Calculated properties

Ba2Sr3Mg2 in Cmmm; r²SCAN; density: 2.86 g/cc
SrAuGa3 in I4mm; r²SCAN; density of states at the Fermi energy: 0.33 per eV per atom
K3GdI6 in C2; r²SCAN+rVV10, with HSE06's ε∞; highest optical phonon frequency for q → 0 including the nonanalytic term: 154 1/cm
cubic K (110)/cubic YRh$_{2}$ (110), lattice match 3; r²SCAN+rVV10; work per unit area to separate the interface into two free surfaces: 1.16 J m-2; shortest film–substrate distance: 3.28 Å; ΔΦ (K relative to YRh$_{2}$): -1.76 eV
Pd$_{7}$BiSb$_{2}$ (palladium bismuth antimonide) in I4/mmm; r²SCAN; imaginary part of the interband dielectric function at 0.5 eV: 88; imaginary part of the interband dielectric function at 0.75 eV: 78; imaginary part of the interband dielectric function at 1 eV: 44; imaginary part of the interband dielectric function at 1.25 eV: 27; imaginary part of the interband dielectric function at 1.5 eV: 18; imaginary part of the interband dielectric function at 2 eV: 15
interface of MgS with ZnSTe (Te fraction 0.3125), (001) orientation, at the in-plane lattice constant of ZnSe; HSE06 with spin–orbit coupling; computed band gap of MgS: 4.539 eV
ordered In$_{0.75}$Al$_{0.25}$As$_{0.5}$P$_{0.5}$ in Pmm2; HSE06; computed band-gap energy: 1.4 eV
Ca₂TiReO₆ in P2₁/c, monoclinic, (201) slab; r²SCAN; surface formation energy: 1.5 J m-2
HfPt2Au in P4/mmm; r²SCAN; hafnium electric field gradient (EFG) asymmetry parameter: 0.00
Cu$_{8}$Zn$_{2}$Al intermetallic in C2/m; r²SCAN; energy width ΔE of the hyperbolic window: 0.00 eV; interband ε$_{2}$ averaged over 800–2500 nm: 21
monolayer Bi2Te3 on NbSe2; r²SCAN+rVV10; unrelaxed work of adhesion: 0.279 J m-2; height of the monolayer above the substrate surface: 3.376 Å; contact work function: 5.805 eV; change in vacuum level upon adsorption of the 2D material: -0.415 eV
Mn$_{4}$Co$_{4}$Rh$_{4}$SnSb$_{3}$ in P4/mmm; r²SCAN; modulus of elasticity in shear: 78 GPa; modulus of elasticity: 205 GPa
Mg$_{3}$Al$_{2}$O$_{3}$N$_{2}$ in R3m; HSE06+D3; cell volume per atom: 10 Å³/atom
Hf$_{3}$Ag/amorphous ZrO$_{2}$ gate stack; r²SCAN (remark: a learned potential made the glass); electrode work function (WF) after interface cleavage: 3.629 eV; unrelaxed W$_{sep}$: 4.027 J m-2
HfZr5N5 in C2/m; r²SCAN; unscreened Drude plasma energy: 4.23 eV; minimum unscreened plasma energy over polarizations: 3.33 eV; lowest bulk plasmon energy: 16.01 eV; plasmonic quality factor −ε$_{1}$/ε$_{2}$ at 633 nm: 0.53; solar-weighted absorptance of an optically thick sample: 36 %; visible light transmittance of a 10 nm film: 28 %
Sr4Pd3Pt in Pmm2; r²SCAN; modulus of elasticity in shear: 21.9 GPa; modulus of elasticity: 56.7 GPa; Poisson's ratio: 0.29; density: 6.67 g/cc; incompressibility K: 45.6 GPa; Ranganathan–Ostoja-Starzewski anisotropy index: 0.24
Cu2(AsO4)Cl in P21/m; HSE06; highest Cu on-site moment magnitude within atom-centered spheres: 0.76 μB
K$_{2}$MgPuCl$_{6}$ (potassium magnesium plutonium chloride) in P2$_{1}$/c; r²SCAN+U; saturation magnetisation μ_0M_s: 0.25 T
Mn$_{2}$Ni intermetallic in I4/mmm, double counting: fixed, bands: r2scan, kelvin: 600, wavelength: 5000; r²SCAN+DMFT at 600 K with a fixed double counting; paramagnetic gap from the DMFT optics calculation: 0.0 eV; DMFT reflectance at 5000 nm: 84 %; α$_{DMFT}$(λ = 5000 nm): 28.5 per μm; DMFT optical spectral weight below 0.5 eV relative to band theory: 54 %; DMFT solar absorptance of a flat surface: 34.3 %; DMFT luminous transmittance of a 10 nm thick metallic film: 20 %
Ba$_{2}$RhCu intermetallic in Amm2; r²SCAN; average Ba Bader charge: 1.05 e; average Rh Bader charge: -1.37 e; average Cu Bader charge: -0.73 e
NbPt$_{12}$In$_{3}$ intermetallic in P4/mmm; r²SCAN; real part of the dielectric constant at a wavelength of 633 nm: 2.2; ε$_{2}$ at 633 nm: 43
As$_{2}$SO$_{6}$ in P2$_{1}$2$_{1}$2, point defect $\mathrm{Ge_{As}}$, in the growth that favours it most; r²SCAN+rVV10 with HSE06 band edges; defect formation enthalpy with the Fermi energy at midgap: 0.96 eV
BaNiF$_{6}$ (barium nickel fluoride) in R-3m, +2% uniaxial strain along [1-100], other dimensions held; optB88-vdW; strain energy E$_{s}$: 1.375 meV/atom; uniaxial stress (+ tensile, − compressive): 1.657 GPa
MoCoNi$_{2}$Si$_{5}$ (molybdenum cobalt nickel silicide) in I-4m2; vdW-DF2 (remark: doubtful: it includes the strain energy of another functional's geometry); enthalpy of formation: 0.0 eV atom⁻¹